Calculated properties

Within r2SCAN, LiOsO4 [P2/c] is found to have a plasma frequency of 1.98 eV, a rms Fermi velocity of 2.44 ×10⁵ m/s, a resistivity times mean free path of 33.4 ×10⁻¹⁶ Ω m², a lowest plasma frequency of 0.78 eV, a highest plasma frequency of 3.17 eV and a resistivity times mean free path along best axis of 13.8 ×10⁻¹⁶ Ω m².

Within r2SCAN, NbPd6Cu5 [Cmmm] is found to have a plasma frequency of 4.02 eV, a rms Fermi velocity of 5.06 ×10⁵ m/s, a resistivity times mean free path of 17.0 ×10⁻¹⁶ Ω m², a lowest plasma frequency of 3.09 eV, a highest plasma frequency of 4.42 eV and a resistivity times mean free path along best axis of 14.5 ×10⁻¹⁶ Ω m².